First-principles data

| formula | symmetry | system | functional | remark | result | measured |
|---|---|---|---|---|---|---|
| rhombohedral germanium phosphide (GeP) | R3m, No. 160 | - | r2SCAN+rVV10 | - | formation energy relative to the convex hull 8 meV atom⁻¹; cohesive energy 3.82 eV/atom; electronic density of states at the Fermi level N(EF) 0.012 per eV per atom; Sommerfeld constant without mass enhancement 0.06 mJ/(mol K²); calculated density 3.92 g/cm³ | GeP (tetragonal high-pressure phase (distorted NaCl), quenched, I4mm): density = 4.9 g/cm³ (X-ray density) |
| co-substituted Cu10Sn3 (Ag on 10/20 Cu sites, Zn on 3/6 Sn sites) | - | - | r2SCAN | it fails the test of stability | relative volume of formation -2.90 %; formation enthalpy 0.0371 eV/atom; E(compound) − E(competing phases) 0.074 eV/atom | - |
| orthorhombic AlNbW | Imma, No. 74 | - | PBEsol+DMFT | - | Sommerfeld coefficient 4.785 mJ/(mol K²) | - |
| tetragonal dimanganese boride (Mn2B) | I4/mcm, No. 140 | - | PBEsol+DMFT | - | Sommerfeld coefficient 7.443 mJ/(mol K²) | Mn2B (phase not stated): Sommerfeld coefficient = 13.761 mJ/(mol K²) |
| trigonal Au3Sc2Zn | P-3m1, No. 164 | - | r2SCAN | - | formation energy relative to the convex hull 64 meV atom⁻¹; cohesive energy 4.01 eV/atom; electronic density of states at the Fermi level N(EF) 0.48 per eV per atom; Sommerfeld constant without mass enhancement 6.84 mJ/(mol K²); calculated density 11.4 g/cm³; ΔHf (incl. SOC) -0.729 eV/atom | - |
| tetragonal CaGe2MgRh2 | P4mm, No. 99 | - | r2SCAN | - | formation energy relative to the convex hull 71 meV atom⁻¹; cohesive energy 4.43 eV/atom; electronic density of states at the Fermi level N(EF) 0.42 per eV per atom; Sommerfeld constant without mass enhancement 5.88 mJ/(mol K²); calculated density 6.11 g/cm³ | - |
| rhombohedral strontium nitride fluoride (Sr2NF) | R-3m, No. 166 | - | r2SCAN | - | wavenumber of the lowest-lying optical phonon at the Brillouin zone centre (negative if imaginary) 109.2 cm⁻¹; directionally averaged linear coefficient of thermal expansion (CTE) at 300 K 19.55 ppm/K; in-plane (⊥ c) coefficient of linear thermal expansion at 300 K 16.02 ppm/K; linear thermal expansion coefficient parallel to the c axis at 300 K 26.60 ppm/K; Gruneisen gamma at 300 K 1.758; heat capacity Cp at 300 K 94.00 J/(mol K) | - |
| orthorhombic Na2PtS2 | Cmc21, No. 36 | - | r2SCAN+rVV10, quasi-harmonic to first order, at constant pressure, with the electrons' part, if any | - | r2SCAN-calculated heat capacity Cp at 300 K 118.0 J/(mol K) | - |
| tetragonal IrNi | I41/amd, No. 141 | - | PBEsol+DMFT | - | Sommerfeld coefficient 6.474 mJ/(mol K²) | - |
| monoclinic SnTb5Te5 | Cm, No. 8 | element: Te | r2SCAN+rVV10, harmonic, at constant volume | - | molar heat capacity at constant volume at 298 K (harmonic, r²SCAN) 268 J/(mol K) | - |
| trigonal C4Nb2SiTa | P3m1, No. 156 | under 4.5 GPa | PBEsol+DMFT | - | Sommerfeld coefficient 8.696 mJ/(mol K²) | - |
| ZrRhCuAl | F-43m | - | r2SCAN | - | formation energy relative to the convex hull 61 meV atom⁻¹; cohesive energy 5.32 eV/atom; electronic density of states at the Fermi level N(EF) 0.64 per eV per atom; Sommerfeld constant without mass enhancement 6.00 mJ/(mol K²); calculated density 7.66 g/cm³ | - |
| orthorhombic Cr2IrRu5 | Amm2, No. 38 | - | r2SCAN | - | formation energy relative to the convex hull 30 meV atom⁻¹; cohesive energy 5.73 eV/atom; electronic density of states at the Fermi level N(EF) 0.57 per eV per atom; Sommerfeld constant without mass enhancement 10.72 mJ/(mol K²); calculated density 12.35 g/cm³; ΔHf (incl. SOC) -0.033 eV/atom | - |
| triclinic Br6CuMn | P-1, No. 2 | - | r2SCAN+U+rVV10 | - | formation energy relative to the convex hull 127 meV atom⁻¹; electronic density of states at the Fermi level N(EF) 0.34 per eV per atom; Sommerfeld constant without mass enhancement 6.48 mJ/(mol K²); calculated density 4.51 g/cm³ | - |
| rhombohedral Rh6W7 | R-3m, No. 166 | using the Hf7Rh6 cell parameters | PBEsol+DMFT | - | Sommerfeld coefficient 30.54 mJ/(mol K²) | - |
| TaPd | P4/nmm | (110) surface, 7.0 Å film | PBEsol+DMFT | - | Sommerfeld coefficient 3.752 mJ/(mol K²) | - |